Simulation summary

crystal & symmetry & method & dip position in the reflection spectrum [nm] & reflectance at the dip [%] \\
\hline
Zn$_{2}$Pd$_{4}$ZrHf & P4/mmm & r2SCAN meta-GGA & 580 & 33 \\